Computed values

crystal	symmetry	theory	result
Mg2ZnCdSe4	I-4	vdW-DF-C09	volume of the unit cell (16 atoms) 422.1 Å³; volume per atom 26.38 Å³
YPdAu4	R3m	SevenNet-0 (machine-learned potential)	volume of the unit cell (hexagonal axes, 18 atoms) 352.0 Å³